Computed values

compound  symmetry  theory  hole eff. mass (4° from bc-plane normal) [m_0]  hole effective mass at 4 degrees from the crystallographic c direction [m_0]  hole effective mass along b [m_0]
C4H8Cl2CuN2O4  C2/c, No. 15  r2SCAN+rVV10  1.8  8.4  19